Calculated properties

When Sb2Se3 in Pnma is calculated with HSE06 (remark: doubtful: the step to a band edge, which was taken from another method's bands, may not hold here), the calculated E_g^dir is 1.278 eV. When it is measured, the smallest direct gap is 1.22 eV.